Calculated properties

We ran DFT-r2SCAN on Ti<sub>3</sub>Pd<sub>4</sub>Sn<sub>2</sub> [P-3m1, #164] and found that its energy above the ground-state hull is 51 meV per atom, its cohesive energy E<sub>c</sub> is 4.70 eV/atom, its Fermi-level density of states is 0.44 per eV per atom, its Sommerfeld parameter γ from the bare DOS at E<sub>F</sub> is 9.36 mJ/(mol K²), its crystal density is 8.96 g/cm³ and its formation energy with SOC is -0.585 eV/atom.

We ran DFT-r2SCAN on Zr2RhIr3Si4 [P-4m2] and found that its energy above the ground-state hull is 26 meV per atom, its cohesive energy E<sub>c</sub> is 6.70 eV/atom, its Fermi-level density of states is 0.50 per eV per atom, its Sommerfeld parameter γ from the bare DOS at E<sub>F</sub> is 11.9 mJ/(mol K²), its crystal density is 10.32 g/cm³ and its formation energy with SOC is -1.004 eV/atom.